DFT results

We ran HSE06 on monoclinic Cu2SnS3 and found that its calculated energy gap is 0.59 eV.
When K2Cd3Te4 (orthorhombic) is measured, the density is 4.93 g/cm³ (193 K, X-ray density). When orthorhombic K2Cd3Te4 (space group Ibam) is calculated with r2SCAN+rVV10, the mass per unit volume is 4.91 g/cm^3 and the cohesion energy is 2.55 eV per atom.
We ran PBE on tetragonal PtAg (space group P4/mmm) (on the lattice of PtZn) and found that its calculated energy gap is 0.00 eV.
We ran PET-OMat-S (machine-learned potential) on rock-salt LaSb (space group Fm-3m) (-3% biaxial strain in the (001) plane) and found that its strain energy per atom is 29.16 meV/atom and its half-trace of the in-plane stress tensor (compression negative) is -4.830 GPa.
When tetragonal LaRh2Si2 (space group I4/mmm) is calculated with PBE, the cell volume per atom is 17.7 Å³ per atom.
We ran EAM (force field) on Cu (space group Fm-3m) (+3% uniaxial strain along [111], other dimensions held) and found that its strain energy per atom is 7.445 meV/atom and its σ (uniaxial, tension positive) is 6.501 GPa.
When orthorhombic K2PtAs2 (space group Cmcm) is calculated with r2SCAN+rVV10 (remark: without LO-TO splitting), the highest phonon wavenumber at q = 0 (without LO–TO splitting) is 299 cm^-1.
We ran r2SCAN on Ba4Sb2O (space group Cmcm) and found that its magnetization M is 0.00 μ_B/atom.
When orthorhombic CaCdSSe (space group Pmm2) is calculated with revPBE, the electron effective mass m* is 0.24 mₑ.
When trigonal Hf3Te4S (space group P-3m1) is calculated with r2SCAN+rVV10, the mass per unit volume is 8.34 g/cm^3, the decomposition energy (negative if stable) is 65 meV/atom, the cohesion energy is 5.25 eV per atom and the Fermi-level density of states is 0.26 per eV per atom.
In experiments on Cs2PoCl6 (Fm-3m), the density is 3.82 g/cm³ (face-centered cubic). When cubic Cs2PoCl6 (space group Fm-3m) is calculated with r2SCAN+rVV10, the mass per unit volume is 3.99 g/cm^3, the decomposition energy (negative if stable) is -89 meV/atom and the cohesion energy is 3.02 eV per atom.
We ran HSE06 on monoclinic KBPO4F (space group Cc) and found that its calculated direct band gap is 8.17 eV.
We ran SevenNet-0 (machine-learned potential) on rhombohedral HfNbB2 (space group R-3m) and found that its elastic constant C44 is 138.5 GPa, its isotropic Poisson ratio (VRH) is 0.337, its polycrystalline longitudinal sound velocity is 6.193 km s⁻¹, its transverse wave speed c_T in a polycrystalline solid is 3.072 km s⁻¹ and its Debye temperature (elastic) is 432.4 K.
Measurements on unstrained BeTe (F-43m) find a band gap of 2.8 eV (indirect). When BeTe (space group F-43m) (+0.8% biaxial strain in the (001) plane) is calculated with HSEsol, the calculated energy gap is 2.45 eV.
We ran Boltzmann equation in r2SCAN on rhombohedral NaZn3ScS5 (space group R3m) (temperature: 300) and found that its average lattice thermal conductivity at 300 K from the Boltzmann transport equation with r2SCAN is 6.04 W m⁻¹ K⁻¹.
We ran r2SCAN+U on orthorhombic Na4Fe3O8 (space group P212121) and found that its formation energy from the elements is -1.56 eV per atom.
When Ga2Al2SeS3 (space group P3m1) is calculated with HSE06, the calculated direct band gap is 3.03 eV.
When monoclinic CsGaO2 (space group C2/c) is calculated with r2SCAN, the mass per unit volume is 4.51 g/cm^3 and the cohesion energy is 4.21 eV per atom.
We ran r2SCAN+rVV10 on a (10-10) slab of lonsdaleite Ge (10.4 Å film, hydrogen-capped) and found that its calculated energy gap is 0.94 eV.
We ran a learned potential, harmonic, on a structure that the potential relaxed and DFT didn't on trigonal Sr2Y5As4 (space group P-3m1) (element: Sr) and found that its lowest zone-center optical phonon frequency (MLIP, imaginary shown as negative) is 22 cm^-1, its ω_max(Γ) (MLIP, no LO-TO splitting) is 218 cm^-1, its phonon ω_min over cell-doubling q (ML potential, < 0 if imaginary) is 8 cm^-1, its most negative phonon frequency (MLIP, 0 if no imaginary modes) is 0 cm^-1, its highest phonon wavenumber calculated with a machine-learning force field is 218 cm^-1 and its average phonon frequency from a machine-learning interatomic potential is 138 cm^-1.
When tetragonal MnGaAl (space group I4mm) is calculated with r2SCAN, the mass per unit volume is 5.77 g/cm^3, the decomposition energy (negative if stable) is 106 meV/atom, the cohesion energy is 3.35 eV per atom and the Fermi-level density of states is 0.30 per eV per atom.
We ran r2SCAN on orthorhombic SmCdSn (space group Pnma) and found that its mass per unit volume is 8.14 g/cm^3, its decomposition energy (negative if stable) is 32 meV/atom and its Fermi-level density of states is 0.55 per eV per atom.
When cubic MgCu (space group Pm-3m) is calculated with r2SCAN+rVV10, the calculated energy gap is 0.00 eV.
When tetragonal ordered Mg0.5Cd0.5S (space group P-4m2) (+3% biaxial strain in the (001) plane) is calculated with PET-OMAD-S (machine-learned potential), the lattice thermal conductivity at 300 K, averaged over x, y and z is 10.69 W m⁻¹ K⁻¹, the κ_L perpendicular to c at 300 K is 12.01 W m⁻¹ K⁻¹, the κ_ph ∥ c at 300 K is 8.025 W m⁻¹ K⁻¹ and the directionally averaged lattice thermal conductivity at 300 K without isotope scattering is 11.02 W m⁻¹ K⁻¹.